First-principles data

With DFT-r2SCAN, we obtain for VMnFe14 (Cmmm) a Drude plasma frequency of 4.49 eV, a square root of the mean-square Fermi velocity of 3.80 ×10⁵ m/s, a product of electrical resistivity ρ and carrier mean free path λ of 11.3 ×10⁻¹⁶ Ω m², a lowest free-carrier plasma energy of 4.37 eV, a maximum plasma frequency of 4.60 eV and a figure of merit ρλ along the optimal transport axis of 10.0 ×10⁻¹⁶ Ω m².
With DFT-r2SCAN, we obtain for rhombohedral RbNa2Cu3As2 (rubidium sodium copper arsenide) (R-3m, #166) a hull distance of 0.0 meV per atom, an E_coh per atom of 2.94 eV atom⁻¹ and a ρ of 4.54 g/cm3.
With DFT-HSE06, we obtain for a Na interstitial in a-O-La (40 at.% La, balance O) (site-to-site average) (remark: this method failed its lab check; a learned potential made the glass; the carrier often lies away from the defect) a donor level (1+/0) above E_v of 3.99 eV and a donor level (1+/0) below E_c of 0.77 eV.
Calculations on rhombohedral BiI3 (bismuth iodide) (R-3, #148) with r2SCAN+rVV10 yield a monolayer EA of 3.83 eV, a layer thickness z_max − z_min from atomic coordinates of 3.62 Å, a relaxation strain of the exfoliated layer of 0.3 %, a layer-to-layer distance in the crystal of 6.96 Å and a minimum interatomic separation between neighbouring layers of 4.19 Å.